Simulation summary

compound & symmetry & method & result \\
\hline
Ga$_{3}$CuV$_{4}$ & P$\bar{4}$m2 & r2SCAN meta-GGA & unit cell volume 111.5 Å³; number of atoms in the cell 8; volume per atom 13.94 Å³ \\
Pd5PtAg2 & P2/m & r2SCAN meta-GGA & unit cell volume 123.6 Å³; number of atoms in the cell 8; volume per atom 15.45 Å³ \\
Ru$_{5}$FeTi$_{3}$Si$_{3}$ & Imm2 & SevenNet-l3i5 (machine-learned potential) & unit cell volume (24 atoms) 321.5 Å³ \\
BaHg2P2 & P-3m1 & DFT-LDA & unit cell volume 121.6 Å³; number of formula units Z 1 \\
In$_{6}$GaP$_{7}$ & R3m & MACE-MPA-0 (machine-learned potential) & unit cell volume (hexagonal axes, Z = 3) 1089 Å³ \\
B$_{2}$AlN$_{3}$ & I$\bar{4}$m2 & MACE-MPA-0 (machine-learned potential) & unit cell volume (Z = 2) 88.41 Å³; volume per atom 7.368 Å³ \\
PdNi & R$\bar{3}$m & DFT (PBE) & unit cell volume (hexagonal axes, Z = 6) 160.0 Å³ \\
CdMg$_{2}$TeSe$_{2}$ & Cc & r2SCAN meta-GGA & unit cell volume 704.3 Å³; number of atoms in the cell 24; volume per atom 29.35 Å³ \\